Computed values

## CaIrPN (space group P4/nmm, No. 129)
r²SCAN results
elastic tensor component C11: 269 GPa
elastic tensor component C12: 122 GPa
elastic tensor component C13: 82.0 GPa
elastic tensor component C33: 312 GPa
elastic tensor component C44: 70.7 GPa
elastic tensor component C66: 135 GPa

## RhNb3Te6 (space group P6322, No. 182)
r²SCAN results
N(E_F) with SOC: 0.69 per eV per atom

## Cu2SiSe2S (space group Cmc21, No. 36)
r²SCAN results
average energy of the polar longitudinal-optic modes: 40 meV

## YSc2Zn (space group Immm, No. 71)
r²SCAN results
perceptual lightness L*: 76
redness (a*): -2
b* value: 0.00
metric chroma C*_ab: 2

## Ag5Au6Ga (space group Cmmm)
r²SCAN results
Fermi-level density of states: 0.30 per eV per atom

## La3ZnAl3Ge2 (space group P-62m, No. 189)
r²SCAN results
incompressibility: 71 GPa

## C16H12NiO12 (space group P-1)
r²SCAN+rVV10 results
magnetization M: 0.05 Bohr magnetons per atom

## Ba8In8O19 (space group Cm, No. 8), Ba monovacancy, 4b site (0.02, 0.36, 0.99)
HSE06 results
(0/2-) CTL above the VBM: 1.20 eV
(0/2-) CTL below the CBM: 1.31 eV

## CsPbMnCl6 (space group P1)
r²SCAN+U+rVV10 results
mean Bader basin volume V_Bader of Cs: 34.3 Å^3
mean Bader basin volume V_Bader of Pb: 28.5 Å^3
mean Bader basin volume V_Bader of Mn: 9.5 Å^3
mean Bader basin volume V_Bader of Cl: 29.7 Å^3

## LiTiON (space group Pmmn)
r²SCAN results
formation energy relative to the convex hull: 12 meV/atom
cohesion energy: 5.71 eV atom⁻¹
density: 3.88 g/cm³

## RbMnCl3·2H2O (space group P-1, No. 2)
r²SCAN+U results
remark: has imaginary modes; without LO-TO splitting
maximum zone-center phonon frequency (no LO-TO splitting): 3635 cm-1

## CoCrB2O6 (space group C2/c, No. 15)
r²SCAN+U results
Λ_50 (r2SCAN+U phonon BTE, 300 K): 136.2 nm
4-phonon to total scattering rate ratio τ_4ph⁻¹/τ_tot⁻¹ for heat-carrying modes (phonon BTE, r2SCAN+U, 300 K): 2.3 %

## YWN3 (space group R3c, No. 161), holes
HSE06 + SOC results
thermopower at 600 K for a doping level of 1e+18 cm⁻³: 783 μV K⁻¹
thermopower at 600 K for a doping level of 1e+19 cm⁻³: 585 μV K⁻¹
thermopower at 600 K for a doping level of 1e+20 cm⁻³: 388 μV K⁻¹
thermopower at 600 K for a doping level of 1e+21 cm⁻³: 201 μV K⁻¹

## cobalt disulfide (space group Pnnm, No. 58)
r²SCAN results
mean interband ε″ (800–2500 nm): 10

## ordered Ba0.5Ca0.5As (space group P-6m2, No. 187)
LDA results
incompressibility: 47 GPa

## MgNiCo3O8 (space group R-3m, No. 166)
r²SCAN+U results
phonon contribution to the Helmholtz free energy (T = 50 K): 77 meV/atom
phonon contribution to the Helmholtz free energy (T = 100 K): 76 meV/atom
phonon contribution to the Helmholtz free energy (T = 200 K): 70 meV/atom
phonon contribution to the Helmholtz free energy (T = 298 K): 59 meV/atom
phonon contribution to the Helmholtz free energy (T = 600 K): -12 meV/atom
phonon contribution to the Helmholtz free energy (T = 1000 K): -160 meV/atom

## Hf2PdPtSn2 (space group Pm, No. 6)
r²SCAN results
mean Bader effective charge Q_B of Hf: 1.76 e
mean Bader effective charge Q_B of Pd: -1.54 e
mean Bader effective charge Q_B of Pt: -1.99 e
mean Bader effective charge Q_B of Sn: 0.00 e

## La2Ni3RuSi4 (space group P-4m2, No. 115)
r²SCAN results
perceptual lightness L*: 76
redness (a*): -2
b* value: 3
metric chroma C*_ab: 4

## La6P3TeSe2 (space group C2/m, No. 12)
r²SCAN+rVV10 results
shear modulus G: 41.4 GPa
tensile modulus: 105 GPa
Poisson's ratio ν: 0.26
density: 5.83 g/cm³
B: 73.6 GPa
A^U: 1.5

## CaCuPu2O8 (space group Cmmm, No. 65)
r²SCAN+U results
calcium electric field gradient (V_zz): -5.86 ×10²¹ V/m²
quadrupole asymmetry parameter for calcium: 0.48
size of the Ca NMR quadrupolar coupling C_Q: 5.78 MHz
highest ν_NQR(Ca): 1.21 MHz
copper electric field gradient (V_zz): 17.8 ×10²¹ V/m²
quadrupole asymmetry parameter for copper: 0.17

## YIn3S6 (space group P21/m)
r²SCAN results
root-mean-square displacement of Y along one axis at 0 K: 0.040 angstrom
root-mean-square displacement of In along one axis at 0 K: 0.042 angstrom
root-mean-square displacement of S along one axis at 0 K: 0.052 angstrom

## La2AcGaN4 (space group Cmcm, No. 63)
r²SCAN results
m_e* (DOS): 0.46 m0
N_C (300 K): 8e+18 per cm³
energy separation to the next conduction band: 0.45 eV
hole effective mass: 2.6 m0
hole density-of-states effective mass: 6.2 m0
hole effective density of states (Nv) at 300 K: 3.9e+20 per cm³

## WPt2Ni2 (space group C2/m, No. 12)
HSE06 results
remark: without LO-TO splitting
maximum zone-center phonon frequency (no LO-TO splitting): 228 cm-1

## Ni2PaO6 (space group C2/m, No. 12)
r²SCAN+U results
Ni-projected spin moment magnitude from a calculation with spin-orbit coupling: 0.74 μB
net spin magnetisation including spin-orbit coupling: 1.01 μB per formula unit